At the MS1 level, Cr3 Fe1 W2 (space group No. 38) (remark: another spin order may be lower) shows a net magnetic moment of 2.18 μB/formula unit.
According to DFT (PBEsol), Bi1 Fe1 O3 (space group No. 160) (remark: other calculations of this phase find no net moment) has a net magnetic moment of 3.06 μB/formula unit.
At the HSE12 level, Mg4Co (space group Ibam) shows a net magnetic moment of 1.50 μB/formula unit.
According to r2SCAN meta-GGA, Fe10 Si2 Y1 (space group No. 12) has a net magnetic moment of 24.16 μB/formula unit.
At the HSE06 hybrid DFT level, Fe5Ni6Ge (space group Immm) (remark: doubtful: the cells may be in different spin or electronic states, so their differences needn't come from the stated change) shows a net magnetic moment of 19.18 μB/formula unit.
According to AM05, C14 TiCr2 (space group No. 194) has a net magnetic moment of 0.00 μB/formula unit.
According to r2SCAN meta-GGA, Cd1 Eu1 Ge1 Se4 (space group No. 40) (remark: in its own antiferromagnetic order) has a net magnetic moment of 0.00 μB/formula unit.
According to DFT-LDA, L12 Fe3Pt has a net magnetic moment of 7.34 μB/formula unit.
According to r2SCAN+U+rVV10, Fe3 Na2 O6 (space group No. 2) has a net magnetic moment of 0.00 μB/formula unit.
At the r2SCAN+rVV10 level, Ga4 Mg1 Mn1 Se8 (space group No. 5) shows a net magnetic moment of 0.00 μB/formula unit.
According to r2SCAN meta-GGA, Cu1 Fe1 S2 Tl1 (space group No. 9) has a net magnetic moment of 0.00 μB/formula unit.
At the DFT-LDA level, Mg2 Si2 Y1 (space group No. 123) shows a net magnetic moment of 0.00 μB/formula unit.
According to DFT (PBEsol), Br1 Cs2 Fe2 I5 (space group No. 8) (remark: another spin order may be lower) has a net magnetic moment of 8.0 μB/formula unit.
According to DFT-LDA, Fe1 Ni4 S8 (space group No. 166) (remark: another spin order may be lower) has a net magnetic moment of 2.05 μB/formula unit.
At the r2SCAN meta-GGA level, Fe5 Zn3 (space group No. 25) shows a net magnetic moment of 13.38 μB/formula unit.
At the r2SCAN+rVV10 level, Cd3 O8 P2 Zn2 (space group No. 14) shows a net magnetic moment of 0.00 μB/formula unit.
According to r2SCANh, O32 Sn11 Te1 Ti4 (space group No. 69) has a net magnetic moment of 0.00 μB/formula unit.
At the r2SCAN+rVV10 level, Pd5 Pt5 V2 (space group No. 12) shows a net magnetic moment of 0.00 μB/formula unit.
At the r2SCAN+rVV10 level, F2 Pb2 S1 (space group No. 139) shows a net magnetic moment of 0.00 μB/formula unit.
According to r2SCAN meta-GGA, Cu2 Ga1 Mn1 (space group No. 123) has a net magnetic moment of 0.00 μB/formula unit.
According to r2SCAN meta-GGA, F3 Mg2 O3 Ta1 (space group No. 8) has a net magnetic moment of 0.00 μB/formula unit.
At the r2SCAN+rVV10 level, CuAl2O4 spinel (remark: in its own antiferromagnetic order) shows a net magnetic moment of 0.00 μB/formula unit.
According to r2SCAN+rVV10, Li5 O6 Tc1 (space group No. 12) has a net magnetic moment of 0.00 μB/formula unit.
At the r2SCAN meta-GGA level, As1 Be6 P3 (space group No. 164) shows a net magnetic moment of 0.00 μB/formula unit.
At the r2SCAN meta-GGA level, As1 Cd3 Cr8 In1 S12 Se3 (space group No. 6) shows a net magnetic moment of 24.00 μB/formula unit.
According to r2SCAN meta-GGA, Ca1 N2 Nd2 Se1 (space group No. 194) (remark: 4f moments left out) has a net magnetic moment of 0.00 μB/formula unit.
According to r2SCAN+rVV10, CuCdAl3Sb4 (space group P-43m) has a net magnetic moment of 0.00 μB/formula unit.
At the HSE06 hybrid DFT level, tetragonal LaOCl shows a net magnetic moment of 0.00 μB/formula unit.
According to rev-vdW-DF2, MgPt2Te6 (space group P-3m1) has a net magnetic moment of 0.00 μB/formula unit.
According to r2SCAN+rVV10, Pb3(CN2)S2 (space group Cmc21) has a net magnetic moment of 0.00 μB/formula unit.
At the HSE06 hybrid DFT level, Sr3SbBO3 (space group P63/mmc) shows a net magnetic moment of 0.00 μB/formula unit.
According to DFT (PBE), Ba3 Cr2 O8 (space group No. 166) has a net magnetic moment of 2.00 μB/formula unit.